crystal & space group & method & result \\
\hline
tetragonal Rh₅Zn₄Ga & P4/mmm & r2SCAN & elastic constant (C11) 287 GPa; elastic constant (C12) 158 GPa; elastic constant (C13) 157 GPa; elastic constant (C33) 283 GPa; elastic constant (C44) 112 GPa; elastic constant (C66) 112 GPa \\
Pb3GeO6 & R-3 & PBEsol & formation energy -1.18 eV/atom \\